First-principles data

Q: What does r2SCAN+U give for CrLiNa2F6 in P21/c (remark: the magnetic order is undecided)?
A: The total magnetic moment per formula unit is 3.0 μB.

Q: What does HSE06 give for Pb4GaZn3Mn4 in Amm2 (remark: not the ground state)?
A: The magnetic moment per formula unit is 16.14 μB.

Task: estimate the PBE result for AlRuLa2O6 in P4/mmm (remark: doubtful; another spin order may be lower).
Answer: net moment 0.59 μB/formula unit

Q: What does r2SCAN+rVV10 give for GdLu3S6 in P21/m?
A: The total magnetization per formula unit is 7.0 μB.

Task: estimate the PBE result for TiBaNa2Se4 in Fddd.
Answer: magnetic moment 0.00 μB/formula unit

Task: estimate the r2SCAN result for MnMgBi2O6 in R3.
Answer: magnetic moment 0.00 μB per formula unit

Task: estimate the rev-vdW-DF2 result for NbS2 in P63mc.
Answer: net magnetic moment 0.00 μB/formula unit

Q: What does B3LYP give for CaCd11Zn11BeO24 in P1?
A: The magnetic moment is 0.00 μB per formula unit.